r2SCAN gives Lu₃SeS₂ in P3̄m1, No. 164 a phonon-limited resistivity at 300 K along the most conductive direction (r2SCAN) of 49.48 micro-ohm cm, a resistivity anisotropy ρ_max/ρ_min (r2SCAN) of 1.10, a phonon-limited resistivity at 77 K from the Ziman formula (r2SCAN) of 11.17 micro-ohm cm, a phonon-limited temperature coefficient of resistivity α (r2SCAN, 300 K) of 0.345 % per K, a Drude mean free time of electrons at 300 K from the r2SCAN functional of 3.2 fs and a ħω_p (r²SCAN) of 5.44 eV.

r2SCAN gives Ti₂CN in R3̄m, No. 166 a phonon-limited resistivity at 300 K along the most conductive direction (r2SCAN) of 12.73 micro-ohm cm, a resistivity anisotropy ρ_max/ρ_min (r2SCAN) of 1.06, a phonon-limited resistivity at 77 K from the Ziman formula (r2SCAN) of 0.59 micro-ohm cm, a phonon-limited temperature coefficient of resistivity α (r2SCAN, 300 K) of 0.498 % per K, a Drude mean free time of electrons at 300 K from the r2SCAN functional of 9.4 fs and a ħω_p (r²SCAN) of 6.33 eV.